Task: estimate the r²SCAN+rVV10 result for Li2UBr6 [No. 163].
Answer: E_form -1.67 eV/atom